DFT results

SrNb2As2 in I4/mmm by r2SCAN meta-GGA → intensity reflection coefficient at 450 nm 45 %, intensity reflection coefficient at 550 nm 42 %, intensity reflection coefficient at 633 nm 43 %, intensity reflection coefficient at 650 nm 42 %
CaCu4Al6 in P-6m2 by r2SCAN meta-GGA → intensity reflection coefficient at 450 nm 65 %, intensity reflection coefficient at 550 nm 65 %, intensity reflection coefficient at 633 nm 66 %, intensity reflection coefficient at 650 nm 66 %
Nd4Sb3 in I-43d by r2SCAN+rVV10 → intensity reflection coefficient at 450 nm 38 %, intensity reflection coefficient at 550 nm 34 %, intensity reflection coefficient at 633 nm 37 %, intensity reflection coefficient at 650 nm 38 %
ScRh2Ga in Fm-3m by r2SCAN meta-GGA → intensity reflection coefficient at 450 nm 43 %, intensity reflection coefficient at 550 nm 48 %, intensity reflection coefficient at 633 nm 55 %, intensity reflection coefficient at 650 nm 55 %